DFT results

r2SCAN+rVV10 gives Cs6Ag3Ta2SbTe12 in C2/c, No. 15 a unit-cell volume of 3849 Å³ and a number of formula units Z of 4.

rev-vdW-DF2 gives Mo2SeTe3 in P-6m2, No. 187 a unit-cell volume (12 atoms) of 291.7 Å³.

GGA-PBEsol predicts that HfNiAg in I4mm, No. 107 has a unit-cell volume of 95.09 Å³ and a number of atoms in the cell of 6.

r²SCAN predicts that SrTaAsO6 in P312 has a unit-cell volume (Z = 1) of 122.2 Å³ and a volume per atom of 13.58 Å³.